Simulation summary

TiSnO4 [Cm], Sn on Ti's site, site 2a at 0 0 0, in the growth that favours it most | r2SCAN with HSE06 band edges (remark: Its formation energy is below zero at every Fermi level, so either the crystal takes up this defect in bulk, or a competing phase that would limit it isn't listed) | defect formation energy at the valence band maximum (q = 0): -0.11 eV
Ge<sub>2</sub>SeTe [R3m] | r2SCAN+rVV10 | average on-site IFC (Ge): 83 N/m | average on-site IFC (Te): 107 N/m | average on-site IFC (Se): 72 N/m
C12H8CdI2N2 [C2/c] | r2SCAN+rVV10 | CBM effective mass: 2.30 mₑ
Rh<sub>2</sub>Sc<sub>3</sub> [P4/mmm] | DFT (r2SCAN) | reflectivity for light of wavelength 450 nm: 34 % | reflectivity for light of wavelength 550 nm: 45 % | reflectivity for light of wavelength 633 nm: 53 % | reflectivity for light of wavelength 650 nm: 54 %
alpha-V2O5 [Pmmn], Ti on V's site | r2SCAN+rVV10 with HSE06 band edges | emission FWHM at 300 K for electron capture in charge state 0: 0.73 eV
CaSnSr [Pnma], B<sub>Sn</sub> | r2SCAN with HSE06 band edges | 300 K emission peak width (FWHM) for capture of a VBM hole by the -1 charge state: 0.22 eV
CuPS3 [C2/m] | DFT (r2SCAN) (remark: elastically unstable) | elastic stiffness C44: -7.9 GPa | elastic stiffness C55: 26.9 GPa | elastic stiffness C66: 21.9 GPa | elastic stiffness C15: -5.9 GPa | elastic stiffness C25: 0.1 GPa | elastic stiffness C35: 7.2 GPa
Al<sub>2</sub>CrFeIr<sub>2</sub>Ti<sub>2</sub> [P-4m2] | DFT (r2SCAN) | atomic volume: 14 Å³/atom
AuCsMgTe<sub>2</sub> [Cmme] | hybrid DFT (HSE06) | atomic volume: 37 Å³/atom
Cd2Ge2AsP2Sb [C2], on the lattice of Cd2Sn2AsP2Sb | PET-OMat-S (machine-learned potential) | lowest Γ-point phonon frequency excluding acoustic modes (imaginary reported as negative): 50.90 1/cm
Co<sub>4</sub>MoTi<sub>5</sub> [P4/mmm], +0.75% (110) biaxial strain | hybrid DFT (HSE06) | theoretical VBM–CBM gap: 0.0 eV
Al<sub>2</sub>GaSb<sub>3</sub> [Immm] | DFT-LDA | lowest Γ-point phonon frequency excluding acoustic modes (imaginary reported as negative): 33.13 1/cm